DFT results

* NiCoTc2Th2Si4 (Ibam, #72): r2SCAN average formation energy E_f for a vacancy set 2.38 eV